First-principles data

Q: What does GFN1-xTB (tight binding) give for Al3PAs2 [P3m1, No. 156]?
A: The unit cell volume (Z = 1) is 129.1 Å³ and the volume per atom is 21.52 Å³.